Computed values

Calculations on Rh5Y [P6/mmm] (compare: mixture) with RPBE against the same mixture relaxed again yield a RPBE energy relative to the mixture of competing phases of 72 meV per atom.